DFT results

orthorhombic Ir1 Zn3 [#59] | r2SCAN | ε2^inter(3 eV) 12 | ε2^inter(5 eV) 9.1
KZr2Te6 [Amm2] | r²SCAN+rVV10 | ε2^inter(0.5 eV) 0.91 | ε2^inter(0.75 eV) 2.1 | ε2^inter(1 eV) 3.6 | ε2^inter(1.25 eV) 3.9 | ε2^inter(1.5 eV) 6.4 | ε2^inter(2 eV) 5.8
rhombohedral In1 Y2 Zn16 [#160] | r2SCAN | ε2^inter(3 eV) 22 | ε2^inter(5 eV) 4.9
cubic Ca2 Cr1 H6 [#225] | r2SCAN | ε2^inter(3 eV) 1.3 | ε2^inter(5 eV) 2.7